Calculations on MgY2B6 (P6/mmm) with HSE06 yield a unit cell volume (9 atoms) of 101.7 Å³.
With r2SCAN, we obtain for CrRh4CoAl2 (P4/mmm) a unit cell volume (8 atoms) of 105.7 Å³.
With PBE, we obtain for Sc2Al3BN6 (Cm) a unit cell volume (24 atoms) of 261.9 Å³.
Calculations on NbN (Fm-3m) with LDA yield a unit cell volume of 81.77 Å³, a number of formula units Z of 4 and a volume per atom of 10.22 Å³.
Calculations on Cu2SnSTeSe (P21) with r2SCAN yield a unit cell volume of 286.1 Å³ and a number of formula units Z of 2.
With HSE06, we obtain for AgFe4F14 (P21/c) a unit cell volume of 479.2 Å³ and a number of atoms in the cell of 38.
Calculations on Y2WMoGe2C (Cm) with PET-OMAD-S (machine-learned potential) yield a unit cell volume of 247.1 Å³ and a number of formula units Z of 2.
With PBE, we obtain for TiNbSi2 (Pmm2) a unit cell volume (Z = 1) of 61.44 Å³ and a volume per atom of 15.36 Å³.
With r2SCAN+rVV10, we obtain for ThTe2Cl2 (C2/m) a unit cell volume (20 atoms) of 636.8 Å³.
Calculations on CuBS2 (I-42d) with LDA yield a unit cell volume of 215.7 Å³, a number of atoms in the cell of 16 and a volume per atom of 13.48 Å³.
Calculations on AgMg2GaSe4 (I-42m) with r2SCAN+rVV10 yield a unit cell volume of 404.0 Å³ and a number of atoms in the cell of 16.
With r2SCAN+rVV10, we obtain for BaMgGa3 (I-4m2) a unit cell volume of 233.5 Å³ and a number of atoms in the cell of 10.
With r2SCAN, we obtain for ZnBe(CN2)2 (I212121) a unit cell volume of 358.4 Å³ and a number of formula units Z of 4.
Calculations on TiNbN2 (P63/mmc) with r2SCAN yield a unit cell volume of 80.72 Å³, a number of formula units Z of 2 and a volume per atom of 10.09 Å³.
With PET-MAD-S 1.6 (machine-learned potential), we obtain for TaPSe (Immm) a unit cell volume of 207.9 Å³ and a number of formula units Z of 4.
With r2SCAN+SOC, we obtain for Ir5Pt (P4/mmm) a unit cell volume of 86.44 Å³ and a number of atoms in the cell of 6.
With r2SCAN, we obtain for Ti5O8 (P1) a unit cell volume (Z = 3) of 408.3 Å³.
With PBEsol, we obtain for Nd2AuZnSi2 (P-6m2) a unit cell volume of 126.8 Å³ and a number of atoms in the cell of 6.
Calculations on Sc5Ag4Cd (P4/mmm) with HSE06 yield a unit cell volume (Z = 1) of 206.2 Å³.
With LDA, we obtain for PbCdTe2 (R3m) a unit cell volume (hexagonal axes, 12 atoms) of 425.0 Å³.
With r2SCAN+rVV10, we obtain for AgScSe2 (R-3m) a unit cell volume (hexagonal axes) of 260.0 Å³, a number of formula units Z of 3 and a volume per atom of 21.67 Å³.
Calculations on BaSb2F12 (P-1) with r2SCAN+rVV10 yield a unit cell volume (15 atoms) of 207.9 Å³.
With r2SCAN, we obtain for Na2NiRuAs2 (P-4m2) a unit cell volume (6 atoms) of 109.8 Å³.
With PBE+D3(BJ), we obtain for VS2 (P-3m1) a unit cell volume (Z = 1) of 47.83 Å³.